DFT results

[r2SCAN+rVV10] Ba2Te2Se5 (Imma): occupied Se 4p band center relative to the Fermi level = -2.54 eV
[r2SCAN] Ba4Bi2O9 (P-1): maximum polar-mode LO frequency ωLO = 642 cm^-1
[r2SCAN with HSE06 band edges] BeSeO3·H2O (P212121), Be_i defect: (+2/+1) CTL above the VBM = 2.49 eV, (+2/+1) CTL below the CBM = 4.09 eV, (+1/0) CTL above the VBM = 2.88 eV, (+1/0) CTL below the CBM = 3.69 eV, (0/-1) CTL above the VBM = 4.21 eV, (0/-1) CTL below the CBM = 2.37 eV
[r2SCAN+rVV10] orthorhombic BaCl2 (Pnma): me* = 0.70 m₀
[r2SCAN+rVV10] NbRbS4Sr (P21/m): principal component of the electric field gradient at the rubidium site = 1.29 ×10²¹ V/m², quadrupole asymmetry parameter for rubidium = 0.68, magnitude of CQ(Rb) = 4.15 MHz, highest Rb NQR frequency = 2.23 MHz, principal component of the electric field gradient at the strontium site = 3.95 ×10²¹ V/m², quadrupole asymmetry parameter for strontium = 0.50
[r2SCAN] BaIn2Si2 (Cmcm): imaginary part of the interband dielectric function at 0.5 eV = 12, imaginary part of the interband dielectric function at 0.75 eV = 10, imaginary part of the interband dielectric function at 1 eV = 9.3, imaginary part of the interband dielectric function at 1.25 eV = 10, imaginary part of the interband dielectric function at 1.5 eV = 14, imaginary part of the interband dielectric function at 2 eV = 22
[r2SCAN shifted to the HSE06 gap] K2In2SnO6 (C2/m): direct absorption onset at α = 1 μm⁻¹ = 4.45 eV, calculated onset–gap separation (E_onset − E_gap) = 0.60 eV, direct absorption onset at α = 10 μm⁻¹ = 4.94 eV, direct contribution to the absorption coefficient at 589 nm = 0.00 per μm, photovoltaic efficiency limit of a 0.5 μm film from direct optical transitions = 0.0 %
[r2SCAN+rVV10] Br5CK2OOs (Pnma), (011) facet, O-terminated, with KBr beneath: surface energy per unit area = 0.14 J m-2
[r2SCAN+rVV10] At4Ba4Ge (C2/m): minimum Ba–Ge interatomic distance = 3.21 Å, minimum Ba–At interatomic distance = 3.59 Å
[HSE06] CsHoK2O8P2 (P-3m1), Ba_Cs defect (remark: further charges may be stable; 4f levels left out): (+1/-1) CTL above the VBM = 5.86 eV, (+1/-1) CTL below the CBM = 0.95 eV
[r2SCAN] RuSc4Zr (P4/mmm), 99Ru Mössbauer spectrum: δIS (Ru, rel. to Ru metal) = -0.02 mm/s, Ru quadrupole interaction eQV_zz = 0.39 mm/s, principal component of the electric field gradient at the ruthenium site = 5.08 ×10²¹ V/m², quadrupole asymmetry parameter for ruthenium = 0.00
[r2SCAN] AuP3 (Pmmn): plasma frequency ωp = 2.17 eV, Fermi-surface rms average of vF = 4.07 ×10⁵ m/s, resistivity–mean free path product (ρλ) = 46.1 ×10⁻¹⁶ Ω m², ωp,min = 1.79 eV, plasma frequency along the direction where it is highest = 2.77 eV, resistivity scaling figure of merit ρλ for the best axis = 30.1 ×10⁻¹⁶ Ω m²